First-principles data

Within r²SCAN+rVV10, BiZnSr2As (space group No. 36) is found to have a bulk modulus of 38 GPa. Au2AgRb2 (space group No. 71) was studied in r²SCAN+rVV10, for the best-conducting or the mean polarisation, where its lowest plasmon energy (best-conducting or mean polarization) equals 6.44 eV. Within r²SCAN+rVV10 with HSE06 band edges, a native arsenic interstitial in Ga4Sb3As (space group No. 121) (in the growth that favours it most) is found to have a defect formation energy with E_F halfway between the VBM and CBM of 2.97 eV. Mg2Zn3O5 (space group I4/mmm) was studied in MACE-MPA-0 (machine-learned potential), where its average volume per atom equals 10.0 Å³/atom.